Computed values

r²SCAN predicts that orthorhombic Cs2CuO2 (Ibam, #72) has a density of 5.34 g/cm³, an energy above competing phases of 167 meV/atom and a cohesive energy of 3.19 eV/atom. PBE gives LiAl2B6 (P6/mmm) a shear modulus of 122 GPa and a Young's modulus of 296 GPa.